When AgAl:Cu,Zn (1 Cu_Ag per 10 Ag sites, 4 Zn_Al per 10 Al sites) is calculated with r²SCAN, the volume change relative to the constituent elements is -0.261 %, the formation enthalpy is 0.00307 eV/atom and the energy with respect to the most stable combination of other phases is 0.051 eV/atom.

We ran r²SCAN on Ag3Sn:Cu,Pb (4 Cu_Ag per 18 Ag sites, 3 Pb_Sn per 6 Sn sites) (remark: it fails the test of stability) and found that its volume change relative to the constituent elements is -4.12 %, its formation enthalpy is 0.0723 eV/atom and its energy with respect to the most stable combination of other phases is 0.085 eV/atom.

We ran r²SCAN on Ag-substituted Cu6Sn5 (6 of 12 Cu sites) and found that its volume change relative to the constituent elements is -1.71 %, its formation enthalpy is 0.0079 eV/atom and its energy with respect to the most stable combination of other phases is 0.0409 eV/atom.

When Au5Sn with Pt on 4 of 20 Au sites and Pb on 1 of 4 Sn sites is calculated with r²SCAN (remark: it fails the test of stability), the volume change relative to the constituent elements is -3.13 %, the formation enthalpy is -0.0531 eV/atom and the energy with respect to the most stable combination of other phases is 0.1398 eV/atom.

We ran r²SCAN on AuSn2:Pt,Al (4 Pt_Au per 8 Au sites, 6 Al_Sn per 16 Sn sites) (remark: it fails the test of stability) and found that its volume change relative to the constituent elements is 4.31 %, its formation enthalpy is -0.3439 eV/atom and its energy with respect to the most stable combination of other phases is 0.1931 eV/atom.

When Cu3Al:Au,Pb (9 Au_Cu per 18 Cu sites, 3 Pb_Al per 6 Al sites) is calculated with r²SCAN (remark: it fails the test of stability), the volume change relative to the constituent elements is -1.95 %, the formation enthalpy is -0.0570 eV/atom and the energy with respect to the most stable combination of other phases is 0.092 eV/atom.

When Zn-substituted AuSn4 (6 of 16 Sn sites) is calculated with r²SCAN (remark: it fails the test of stability), the volume change relative to the constituent elements is 7.42 %, the formation enthalpy is -0.0604 eV/atom and the energy with respect to the most stable combination of other phases is 0.063 eV/atom.

When Fe-substituted AuSn2 (2 of 8 Au sites) is calculated with r²SCAN (remark: it fails the test of stability), the volume change relative to the constituent elements is 1.04 %, the formation enthalpy is -0.0692 eV/atom and the energy with respect to the most stable combination of other phases is 0.0593 eV/atom.